Computed values

Crystal  Space group  Theory  Calculated band gap in the semiconducting spin channel [eV]
YTiS3  Pnma  r2SCAN  1.75
In2Pa2S5  Cmce  r2SCAN+rVV10  1.26
ZnAlF6  R-3  r2SCAN  8.06